crystal, space group, theory, remark, result
WTc2Ge, Fm-3m, r²SCAN+rVV10, -, total spin moment 0.00 μB per formula unit
VSnO2, R-3m, mBEEF, other calculations of this phase find no net moment, net moment 1.93 μB/formula unit
NaCr3Ni2O8, Cm, r2SCAN, another spin order may be lower, magnetic moment per formula unit 7.0 μB
Ag6SnF12, R-3, r²SCAN+rVV10, the magnetic order is undecided, magnetic moment per formula unit 2.00 μB
calcite-type VBO3, -, PBE+D3, -, magnetic moment per formula unit 2.0 μB
MnAg2Au6, C2/m, r2SCAN, -, total magnetic moment per formula unit 4.38 μB
SbBO3, R3c, r2SCAN, -, total magnetic moment 0.00 μB per formula unit
WO3, R3c, r2SCAN, -, magnetic moment 0.00 μB per formula unit
Zr6Fe16Si7, I4/mmm, r2SCAN, -, total magnetic moment 0.00 μB per formula unit
RbK3(TeO3)2, P-3, r²SCAN+rVV10, -, magnetic moment 0.00 μB per formula unit
weberite-type Ag2NiCrF7, -, r²SCAN+U, -, total magnetic moment per formula unit 1.00 μB
YAl3S6, C2/c, r2SCAN, -, total magnetic moment per formula unit 0.00 μB
MnIr3, P63/mmc, PBEsol+SOC, not the ground state, total magnetic moment per formula unit 1.81 μB
MnPt4Li3, Pmmm, BEEF-vdW, another spin order may be lower, total spin moment 4.38 μB/formula unit
KMgTiCl6, C2/c, r²SCAN+U+rVV10, -, magnetic moment 1.00 μB per formula unit
KLiS2O7, C2, r2SCAN, -, net moment 0.00 μB/formula unit
AgHgSI, P212121, HSE06, -, net moment m per formula unit 0.00 μ_B
Re3CoIr, Cmcm, r2SCAN, -, total magnetic moment 0.00 μB/formula unit
CaTa6O16, Pm, r2SCAN, -, total magnetic moment 0.00 μB/formula unit
K2FeVS4, P4_222, r2SCAN, -, total spin moment 0.00 μB per formula unit
θ-Fe4Al13, C2/m, vdW-DF3-opt2, -, total magnetic moment per formula unit 0.00 μB
Tl2TiO3, Cmcm, r²SCANh, -, magnetic moment 0.00 μB/formula unit
BeMoN2, P6_3/mmc, r2SCAN, -, total spin moment 0.00 μB/formula unit
Pd5Ni4, C2/m, PBEsol, doubtful; another spin order may be lower, magnetic moment per formula unit 4.54 μB
NbCo, Pm-3m, LDA, -, total magnetic moment 0.00 μB per formula unit
SnV6O12, I4/m, r²SCAN+U, the magnetic order is undecided, magnetic moment per formula unit 8.00 μB
RaRh2Si2, I4/mmm, PBE, -, net magnetic moment 0.00 μB/formula unit
LaAuAl4Si2, R-3m, r2SCAN, -, net moment 0.00 μB/formula unit
Ti2NbVO8, Immm, PBEsol, another spin order may be lower, net magnetic moment 2.00 μB per formula unit
Na3V3RhO8, C2/m, PBE+U, another spin order may be lower, net moment 1.01 μB/formula unit
hexagonal FeTe, -, PW91, other calculations of this phase find no net moment, net moment m per formula unit 1.88 μ_B
Au2TlPb, P-6m2, PBEsol, -, net moment m per formula unit 0.00 μ_B